Simulation summary

Q: What does r2SCAN with HSE06 band edges give for a Tm-for-K substitution in K2TiO3 (potassium titanium oxide) (space group Cmcm) (growth conditions most conducive to defect formation) (remark: further charges may be stable)?
A: The defect formation energy at the valence band maximum (q = +2) is -6.30 eV, the defect formation energy at the valence band maximum (q = +1) is -1.95 eV and the defect formation energy at the valence band maximum (q = 0) is 2.83 eV.

Task: estimate the r2SCAN with HSE06 band edges result for C incorporated on the N sublattice (C_N) in sodalite-type Mg4P6N12S (growth conditions most conducive to defect formation).
Answer: defect formation energy at the valence band maximum (q = +3) 1.77 eV, defect formation energy at the valence band maximum (q = +1) 1.51 eV, defect formation energy at the valence band maximum (q = 0) 2.39 eV and defect formation energy at the valence band maximum (q = -1) 5.07 eV

Q: What does r2SCAN with HSE06 band edges give for H in an interstitial position (H_i) in rhombohedral La3YO6 (space group R-3, no. 148) (growth conditions most conducive to defect formation)?
A: The defect formation energy at the valence band maximum (q = +1) is -1.88 eV and the defect formation energy at the valence band maximum (q = -1) is 4.67 eV.

Q: What does r2SCAN with HSE06 band edges give for Cl incorporated on the S sublattice (Cl_S) in tetragonal SrLa2S2F4 (space group I4/mmm, no. 139) (growth conditions most conducive to defect formation) (remark: further charges may be stable)?
A: The defect formation energy at the valence band maximum (q = +1) is -2.37 eV and the defect formation energy at the valence band maximum (q = 0) is 0.33 eV.

Q: What does r2SCAN+rVV10 with HSE06 band edges give for F incorporated on the Se sublattice (F_Se) in triclinic Nb2Se9 (space group P-1, no. 2) (2i site, fractional coordinates 0.23, 0.43, 0.09, growth regime where this defect forms most readily) (remark: further charges may be stable)?
A: The defect formation energy at the valence band maximum (q = 0) is 0.77 eV and the defect formation energy at the valence band maximum (q = -1) is 1.37 eV.

Task: estimate the r2SCAN with HSE06 band edges result for H in an interstitial position (H_i) in orthorhombic Ru2Si3 (growth conditions most conducive to defect formation).
Answer: defect formation energy at the valence band maximum (q = +1) 0.64 eV, defect formation energy at the valence band maximum (q = 0) 1.73 eV and defect formation energy at the valence band maximum (q = -1) 3.57 eV

Task: estimate the r2SCAN+rVV10 with HSE06 band edges result for S incorporated on the P sublattice (S_P) in monoclinic GeP (4i site, fractional coordinates 0.04, 0, 0.33, growth regime where this defect forms most readily) (remark: further charges may be stable).
Answer: defect formation energy at the valence band maximum (q = +1) 0.39 eV, defect formation energy at the valence band maximum (q = 0) 1.11 eV and defect formation energy at the valence band maximum (q = -1) 1.81 eV

Q: What does r2SCAN with HSE06 band edges give for Li on Ca's site in Ca3Zn3Te2O12 (space group Ia-3d) (in the growth that favours it most) (remark: further charges may be stable)?
A: The defect formation energy at the valence band maximum (q = +1) is 2.61 eV, the defect formation energy at the valence band maximum (q = 0) is 2.07 eV and the defect formation energy at the valence band maximum (q = -1) is 3.34 eV.